Compound, Space group, Method, Remark, Result
monoclinic TlBSe3, "Cc, #9", DFT (r2SCAN), -, conventional cell volume (20 atoms) 503.2 Å³
orthorhombic RbKAl2Cl8, "Cmmm, #65", SevenNet-0 (machine-learned potential), -, conventional cell volume 658.5 Å³; number of formula units Z 2
orthorhombic Rh5Sn, "Cmmm, #65", HSE12, -, conventional cell volume 172.0 Å³; number of atoms in the cell 12
cubic Ni7Al, "Fm-3m, #225", DFT (r2SCAN), -, conventional cell volume (Z = 4) 344.0 Å³
CaHgF4, P4/mmm, DFT (r2SCAN), -, conventional cell volume 83.16 Å³; number of atoms in the cell 6; volume per atom 13.86 Å³
trigonal MoIn4S2, "P3m1, #156", r2SCAN+rVV10, -, conventional cell volume 158.0 Å³; number of formula units Z 1
MnGa12, Im-3, DFT (r2SCAN), doubtful, conventional cell volume (26 atoms) 441.2 Å³; volume per atom 16.97 Å³
pyrite-type osmium diselenide, -, revPBE, -, conventional cell volume 219.6 Å³; number of formula units Z 4; volume per atom 18.30 Å³
tetragonal PtIn16Ga15Sb32, "I-4m2, #119", r2SCAN+rVV10, -, conventional cell volume 4018 Å³; number of formula units Z 2
wurtzite CuCl, P63mc, PW91, -, conventional cell volume 80.99 Å³; number of atoms in the cell 4; volume per atom 20.25 Å³
tetragonal NbAu4, "I4/mmm, #139", AM05, -, conventional cell volume (10 atoms) 169.1 Å³; volume per atom 16.91 Å³
bcc titanium, -, DFT (PBE), -, conventional cell volume (2 atoms) 34.49 Å³
PbCO3, R-3c, PBE0, -, "conventional cell volume (hexagonal axes, Z = 6) 450.6 Å³"
orthorhombic Li4MoCrO8, "Amm2, #38", DFT (PBEsol), -, conventional cell volume 312.5 Å³; number of formula units Z 2
Ag3AuIn4N4I4, C2, DFT (PBE), -, conventional cell volume (Z = 2) 804.7 Å³
monoclinic FeCoNi3, "Cm, #8", MEAM (force field), -, conventional cell volume (Z = 2) 112.3 Å³; volume per atom 11.23 Å³